SrCuSn2 (space group Cmcm) by PBEsol + spin-orbit coupling => ħω_ph at 50% of cumulative ρ(77 K) 5.8 meV
DyLuNi2Ga4 (space group Amm2) by r2SCAN (remark: not the ground state) => magnetic moment per atom 0.6 Bohr magnetons per atom
ordered GaP0.75Sb0.25 (space group P-43m) by PBEsol => mean atomic volume 22 Å³ per atom
Fm-3m HfO2(110) on Fddd InOF(101) by r2SCAN+rVV10 => W_sep 1.83 J/m^2, d_min (film–substrate) 2.08 Å, interfacial dipole energy -0.701 eV
MgRh2PtB (space group P4/mmm), neutral Rh vacancy, 30 atoms/cell by r2SCAN => mean outward relaxation of the nearest neighbours around the defect -0.317 Å, maximum host-atom displacement 0.317 Å
La2Rh (space group R-3m), under biaxial strain of -2.4% in the (0001) plane by PET-MAD-S 1.6 (machine-learned potential) => mean atomic volume 31 Å³ per atom
CrFeCoGe (space group Imm2) by r2SCAN + spin-orbit coupling => orbital moment μL of Co for spins parallel to the a axis 0.041 Bohr magnetons, cobalt orbital moment m_orb for S ∥ c 0.046 Bohr magnetons
Pu2OSeBr2 (space group Pmc21) by r2SCAN+rVV10 => μ_0M_s 0.73 T
Sc5Pt4In (space group P4/mmm) by r2SCAN => unscreened plasma energy of the conduction electrons 5.70 eV, lowest of the three principal unscreened plasma energies 4.65 eV, energy of the lowest-lying plasmon 12.10 eV, −ε′/ε″ (633 nm) 0.48, solar-weighted absorptance of an optically thick sample 40 %, visible light transmittance of a 10 nm film 47 %
ZnIn2TeSe3 (space group P1), N on Te's site, in the growth that favours it most by r2SCAN+rVV10 with HSE06 band edges (remark: further charges may be stable) => ΔHf (EF = E_VBM + Eg/2) 2.87 eV
V8N (space group P42/mnm), at 600 K by r2SCAN (remark: metallic, and in good metals electrons carry most of the heat; the lattice part leaves out scattering by electrons, so may be too high) => phononic part of the thermal conductivity for heat flow along the crystallographic a axis 14 W/(m K), κL,b 14 W/(m K), κL,c 29 W/(m K)
Ni4PtIn (space group F-43m) by r2SCAN => magnetic moment per atom 0.3 Bohr magnetons per atom